DFT results

crystal & space group & method & result \\
\hline
ScBi$_{3}$Se$_{6}$ & P2$_{1}$/m, No. 11 & SOGGA & electron effective mass m* 0.26 m0 \\
Fe$_{3}$PtAs$_{4}$ & Pm, No. 6 & DFT (r2SCAN) & density of electronic states at ε$_{F}$ 0.44 per eV per atom \\